Calculated properties

| Compound | Space group | Case | Theory | Remark | Result |
|---|---|---|---|---|---|
| orthorhombic Ag4Au8Si | Pmm2 | - | r2SCAN | - | nearest neighbours (Au–Si) 2.32 Å; nearest neighbours (Au–Au) 2.86 Å; nearest neighbours (Ag–Au) 2.88 Å |
| monoclinic C15H20O3 | Cc | - | r2SCAN+rVV10 | - | mean Bader charge (C) 0.20 e; mean Bader charge (H) 0.03 e; mean Bader charge (O) -1.15 e |
| orthorhombic K3WO(SH)S3 | Pmn2_1 | - | r2SCAN | - | r2SCAN gap without the coupling 2.58 eV |
| monoclinic Sr5As2P6 | C2/m | - | r2SCAN+rVV10 | - | energy above hull 12 meV/atom; cohesive energy 3.91 eV/atom; density 3.77 g/cm³ |
| hexagonal CrCo3 | P-6m2 | (20-21) face | r2SCAN | - | surface energy 2.22 J/m2 |
| trigonal magnesium bromide (0001) on orthorhombic germanium selenide (100) | - | - | r2SCAN+rVV10 with HSE06 band edges | - | valence offset (film less substrate) -3.07 eV; conduction offset (film less substrate) 1.06 eV |
| tetragonal MgSnN2 | P4/m | wavelength: 470, thickness: 500, diameter: 20, bias: 1.2, gap: HSE06, bands: semilocal | a photodiode's simulation (drift-diffusion, with HSE06's gap and AMSET on r2SCAN's bands) | - | photodiode bandwidth 43.54 GHz; quantum efficiency at 470 nm 97 %; bandwidth-efficiency product 42.07 GHz; saturation current density 7765.4 A/cm² |
| AgZnPO4 | P21 | Li on Zn's site, site 2a at 0.48 0.69 0.17 | r2SCAN with HSE06 band edges | further charges may be stable | zero phonon line (electron capture at charge 0) 2.17 eV; relaxation energy (electron capture at charge 0) 1.15 eV; mean phonon energy (electron capture at charge 0) 61 meV; classical barrier to nonradiative capture (electron capture at charge 0) 0.23 eV; emission peak if radiative (electron capture at charge 0) 1.02 eV; emission width at 300 K (electron capture at charge 0) 0.69 eV |
| NiPd6Ag | P4/mmm | - | r2SCAN | - | magnetisation 0.26 T |
| orthorhombic YMoN3 | Pmc2_1 | - | r2SCAN | - | rms displacement along one axis at 298 K (Y) 0.070 Å; rms displacement along one axis at 298 K (Mo) 0.062 Å; rms displacement along one axis at 298 K (N) 0.084 Å |
| trigonal RbLuMo2O8 | P-3m1 | - | r2SCAN | - | formation energy -2.60 eV/atom |
| hexagonal Sc6IrSb2 | P-62m | - | r2SCAN | - | magnon bandwidth 227 meV |
| fcc Ir | Fm-3m | - | r2SCAN | - | formation energy 0.00 eV/atom |
| tetragonal KNi2S2 | I4/mmm | - | r2SCAN | - | site moments (Ni) 1.10 μB; site moments (S) 0.23 μB |
| glassy In2O3-SiO2-Ga2O3-SnO2 (29.9 mol% In2O3, 19 mol% SnO2 and 16.1 mol% Ga2O3, balance SiO2) | - | - | r2SCAN+rVV10 | a learned potential made the glass | density 5.34 g/cm³ |
| NbMo7 | P4/mmm | at 5 GPa | revTPSS | - | density of states within about 0.2 eV of the Fermi level 0.533 states/eV per atom |
| orthorhombic MgFe2Al10 | Cmcm | - | r2SCAN | - | magnetic moment 0.00 μB/atom |
| orthorhombic CsSmSiS4 | P2_12_12_1 | samarium-on-cesium antisite (SmCs), in the growth that favours it most | r2SCAN+rVV10 with HSE06 band edges | further charges may be stable | formation energy with Fermi level at valence band top (charge +2) -1.57 eV; formation energy with Fermi level at valence band top (charge +1) 0.84 eV; formation energy with Fermi level at valence band top (charge 0) 3.68 eV |
| tetragonal Sc3Zn2 | P4/mmm | - | r2SCAN | - | magnetisation 0.13 T; spin polarisation at Fermi level 17 % |
| orthorhombic CsTlAgCl4 | Cmcm | - | r2SCAN+rVV10 | - | plasma frequency 1.79 eV; rms Fermi velocity 3.11 ×10⁵ m/s; resistivity times mean free path 54.2 ×10⁻¹⁶ Ω m²; lowest plasma frequency 0.31 eV; highest plasma frequency 2.23 eV; resistivity times mean free path along best axis 35.8 ×10⁻¹⁶ Ω m² |
| Bi3FeO7 | P21 | at 300 K | r2SCAN+U | - | lattice thermal conductivity within one 100 nm grain (a) 1.4 W/(m K); lattice thermal conductivity within one 100 nm grain (b) 1.7 W/(m K); lattice thermal conductivity within one 100 nm grain (c) 1.2 W/(m K) |
| Cs2Hg3Ge2S8 | P-1 | holes | r2SCAN+SOC | - | highest power factor over relaxation time (300 K) 9.9 ×10¹⁰ W/(m K² s); highest power factor over relaxation time (600 K) 16 ×10¹⁰ W/(m K² s) |
| orthorhombic FrSiH3 | Pnma | - | r2SCAN | - | distance to the next valence band 0.22 eV |
| tetragonal YRh2In | P4/mmm | - | r2SCAN | - | colour CIELAB (L*) 74; colour CIELAB (a*) 3; colour CIELAB (b*) 9; colour CIELAB (C*) 9 |
| tetragonal Y3Ru2In | P4/mmm | - | HSEsol | - | density of states within about 0.2 eV of the Fermi level 0.404 states/eV per atom |
| Zn4MnTe4Se | I-4 | - | r2SCAN+rVV10 and PBEsol+U | - | electronic permittivity 8.36; ionic permittivity 2.58; refractive index 2.89; birefringence 0.003; reflectance below the gap 0.236; electronic polarisability 46.6 Å³ per formula unit |
| rhombohedral Sc3Al5O12 | R-3 | - | r2SCAN | - | shear modulus 113 GPa; Young's modulus 289 GPa |
| monoclinic BaSr2TcO6 | Pc | - | HSE06 | - | theoretical least direct gap 1.23 eV |
| orthorhombic Mo4N3 | Imm2 | no spin | r2SCAN | - | density 9.31 g/cm³; cohesive energy 5.73 eV/atom; states at Fermi level 0.41 per eV per atom |
| orthorhombic Pb2ZnS2Se | Cmc2_1 | - | PBEsol | - | electron effective mass 0.37 m_e |
| monoclinic Y2B2O4SeS | Cm | - | AM05 | - | electron effective mass 1.47 m_e |
| orthorhombic Ca2SnS4 | Pbam | - | r2SCAN | - | hole mass (along b) 0.93 m_e; hole mass (along c) 1.6 m_e; hole mass (along a) 2.7 m_e |